Li₆Tl₂TiO₆ [R3̄, #148] by DFT-PBEsol -> magnetic moment 0.00 μB per formula unit